CaScAuZn (P4mm) | r²SCAN | resistivity times mean free path along worst axis: 20.4 ×10⁻¹⁶ Ω m²
alpha′-Ga2S3 (Cc), Bi_{S} (site 2 of 3), 1 in every 18 substituted | r²SCAN | net spin moment of the cell: 1 μB | largest spin moment on one atom: 0.389 μB